Cu2Sb-type MnZnSb (space group P4/nmm, no. 129) by r2SCAN => formation enthalpy -0.01 eV per atom